Within r2SCAN+D3(BJ), C22H18N4O6S2 (P21/c) is found to have a unit cell volume of 1008 Å³, a number of atoms in the cell of 104 and a volume per atom of 9.695 Å³.
Within hybrid DFT (HSE06), LaIr2Zn2 (I4/mmm) is found to have a unit cell volume of 187.0 Å³ and a number of formula units Z of 2.